Computed values

r²SCAN+rVV10 run on amorphous Bi5.3Nb5Te23O66.6 (remark: a learned potential made the glass) finished: density = 5.904 g/cm³, Young's modulus = 50.731 GPa, mean coordination of the cations = 4.551, mean bond length = 2.043 Å, formation energy = -1.446 eV/atom
r²SCAN+rVV10 run on amorphous Al39.7Si4.9O27.7N27.7 (remark: a learned potential made the glass) finished: density = 3.10 g/cm³
r²SCAN run on Ta3W4 [I4/mmm] finished: density = 18.19 g/cm³, energy above competing phases = 17 meV/atom, cohesive energy = 8.06 eV/atom, states at Fermi level = 0.51 per eV per atom
r²SCAN+rVV10 run on amorphous Si40.2O18.5N41.3 (remark: a learned potential made the glass) finished: density = 2.83 g/cm³
r²SCAN+rVV10 run on amorphous Al64Ti16Hf13La7 oxide (remark: a learned potential made the glass) finished: density = 4.656 g/cm³, Young's modulus = 146.735 GPa, mean coordination of the cations = 5.281, mean bond length = 1.963 Å, formation energy = -3.353 eV/atom
r²SCAN run on cubic zirconium oxide sulfide finished: density = 4.94 g/cm³, energy above competing phases = -30 meV/atom, cohesive energy = 6.63 eV/atom [experiment: density = 4.87 g/cm³ (cubic)]
r²SCAN run on MgScZrN3 [R3m] finished: density = 4.57 g/cm³, energy above competing phases = 69 meV/atom, cohesive energy = 6.03 eV/atom
r²SCAN run on Cu8Bi [P2_1/c] finished: density = 9.36 g/cm³, energy above competing phases = 21 meV/atom, cohesive energy = 3.69 eV/atom, states at Fermi level = 0.28 per eV per atom
r²SCAN run on HfAl3Si [Cmcm], spin polarisation off finished: density = 5.84 g/cm³, cohesive energy = 4.61 eV/atom, states at Fermi level = 0.273 per eV per atom